Calculations on an Er vacancy in orthorhombic erbium hafnium sulfide Er2HfS5 [Pnma] with r2SCAN with HSE06 band edges (remark: 4f levels left out) yield a charge-state transition level (+1/-1) referenced to the VBM of 0.71 eV, a charge-state transition level (+1/-1) under the CBM of 1.37 eV, a charge-state transition level (-1/-3) referenced to the VBM of 0.83 eV and a charge-state transition level (-1/-3) under the CBM of 1.24 eV.
Calculations on Mn on Sc's site in Sc6WO12 [R-3] with r2SCAN with HSE06 band edges (remark: further charges may be stable) yield a charge-state transition level (+2/+1) referenced to the VBM of 0.69 eV, a charge-state transition level (+2/+1) under the CBM of 3.97 eV, a charge-state transition level (+1/0) referenced to the VBM of 2.09 eV, a charge-state transition level (+1/0) under the CBM of 2.57 eV, a charge-state transition level (0/-1) referenced to the VBM of 3.19 eV and a charge-state transition level (0/-1) under the CBM of 1.47 eV.
Calculations on Si substituting for Ga in orthorhombic strontium scandium gallium oxide Sr2ScGaO5 [Ima2] with HSE yield a charge-state transition level (+1/-1) referenced to the VBM of 3.88 eV and a charge-state transition level (+1/-1) under the CBM of 0.62 eV.
Calculations on Zr on Si's site in amorphous Si3N4 (mean over sites) with HSE (remark: this method failed its lab check in oxides; a learned potential made the glass; the carrier often lies away from the defect) yield a charge-state transition level (+1/0) referenced to the VBM of 0.34 eV and a charge-state transition level (+1/0) under the CBM of 3.87 eV.
Calculations on interstitial Zn in MgZn7Se8 [F-43m] with HSE (remark: further charges may be stable) yield a charge-state transition level (+2/0) referenced to the VBM of 2.10 eV and a charge-state transition level (+2/0) under the CBM of 0.39 eV.
Calculations on interstitial H in Cu2CdGeSe4 [Pmn21] with r2SCAN with HSE06 band edges yield a charge-state transition level (+1/-1) referenced to the VBM of 0.78 eV and a charge-state transition level (+1/-1) under the CBM of 0.16 eV.
Calculations on a complex of Ge substituting for Ga and Li substituting for Ga in gallium nitride GaN with r²SCAN yield a charge-state transition level (+1/0) referenced to the VBM of -0.07 eV and a charge-state transition level (0/-1) referenced to the VBM of 0.36 eV.
Calculations on C substituting for O in monoclinic Ge(SeO3)2 [P21/c] (Wyckoff position 4e at (0.28, 0.16, 0.98)) with HSE yield a charge-state transition level (+4/+3) referenced to the VBM of 0.31 eV, a charge-state transition level (+4/+3) under the CBM of 5.52 eV, a charge-state transition level (-1/-2) referenced to the VBM of 4.00 eV and a charge-state transition level (-1/-2) under the CBM of 1.83 eV.
With HSE, we obtain for an As vacancy in monoclinic strontium zinc arsenide Sr2Zn2As3 [C2/m] (4i Wyckoff site with reduced coordinates (0.43, 0, 0.38)) a charge-state transition level (+1/0) referenced to the VBM of 0.55 eV, a charge-state transition level (+1/0) under the CBM of 0.10 eV, a charge-state transition level (0/-1) referenced to the VBM of 0.59 eV and a charge-state transition level (0/-1) under the CBM of 0.07 eV.
With HSE, we obtain for Ni substituting for Pt in cubic rubidium platinum chloride Rb2PtCl6 [Fm-3m] (remark: further charges may be stable) a charge-state transition level (0/-1) referenced to the VBM of 1.85 eV, a charge-state transition level (0/-1) under the CBM of 1.31 eV, a charge-state transition level (-1/-2) referenced to the VBM of 2.79 eV and a charge-state transition level (-1/-2) under the CBM of 0.37 eV.
Calculations on vanadium substituting for Zr in monoclinic Zr3O3N2 [Cm] (site at 0.67 0 0.19, multiplicity 2, Wyckoff letter a) with HSE yield a charge-state transition level (+1/0) referenced to the VBM of 1.54 eV, a charge-state transition level (+1/0) under the CBM of 2.34 eV, a charge-state transition level (0/-1) referenced to the VBM of 1.97 eV, a charge-state transition level (0/-1) under the CBM of 1.91 eV, a charge-state transition level (-1/-2) referenced to the VBM of 3.47 eV and a charge-state transition level (-1/-2) under the CBM of 0.41 eV.
Calculations on Ga substituting for Hf in a-O0.6667Hf0.3333 (avg. over sites) with HSE (remark: this method failed its lab check; a learned potential made the glass) yield a charge-state transition level (0/-1) referenced to the VBM of 1.05 eV, a charge-state transition level (0/-1) under the CBM of 4.57 eV, a charge-state transition level (-1/-2) referenced to the VBM of 5.17 eV, a charge-state transition level (-1/-2) under the CBM of 0.45 eV, a charge-state transition level (-2/-3) referenced to the VBM of 3.88 eV and a charge-state transition level (-2/-3) under the CBM of 1.74 eV.
Calculations on Li substituting for Zn in orthorhombic ordered Cd0.5Zn0.5S [Pmc21] with r2SCAN with HSE06 band edges yield a charge-state transition level (+1/0) referenced to the VBM of 0.04 eV, a charge-state transition level (+1/0) under the CBM of 2.57 eV, a charge-state transition level (0/-1) referenced to the VBM of 0.13 eV and a charge-state transition level (0/-1) under the CBM of 2.49 eV.
With HSE, we obtain for Nb substituting for Ti in alpha-TiNI a charge-state transition level (+1/0) referenced to the VBM of 0.55 eV and a charge-state transition level (+1/0) under the CBM of 0.00 eV.
With HSE, we obtain for a complex of a substitutional C dopant and an interstitial C atom in Si a charge-state transition level (0/-1) referenced to the VBM of 1.11 eV and a charge-state transition level (0/-1) under the CBM of 0.03 eV.
Calculations on F on Se's site in monoclinic InSe [C2/m] with HSE yield a charge-state transition level (+1/-1) referenced to the VBM of 1.33 eV and a charge-state transition level (+1/-1) under the CBM of 0.24 eV.